Calculated properties

Within r2SCAN meta-GGA, La2O2Se (lanthanum oxyselenide) in P63/mmc is found to have an isochoric heat capacity (50 K) of 29.5 J/(mol K), an isochoric heat capacity (100 K) of 66.5 J/(mol K), an isochoric heat capacity (200 K) of 100.0 J/(mol K), an isochoric heat capacity (298 K) of 112.0 J/(mol K), an isochoric heat capacity (600 K) of 121.0 J/(mol K) and an isochoric heat capacity (1000 K) of 123.5 J/(mol K).